Computed values

crystal	space group	case	theory	remark	highest optical phonon frequency at Γ [cm⁻¹]
Sr2HfO4	Pbam	-	PBEsol	without LO-TO splitting	631
rhombohedral TlTiBr6	R-3	-	PBEsol	without LO-TO splitting	219
hexagonal IrSrAs	P63/mmc	-	LDA	without LO-TO splitting	253
monoclinic ZnPb3SeTe3	Cm	-	MACE-MPA-0 (machine-learned potential)	without LO-TO splitting	189
trigonal RhKTe2	P-3m1	-	r2SCAN	without LO-TO splitting	197
rhombohedral TlAg2NaCl6	R3	-	PET-OMat-S (machine-learned potential)	without LO-TO splitting	219
monoclinic In2Ge2O7 (indium digermanate)	C2/m	pressurized to 12 GPa	PBEsol	without LO-TO splitting	1029
orthorhombic CrLi5Cl8	Cmmm	-	r2SCAN+U	without LO-TO splitting	388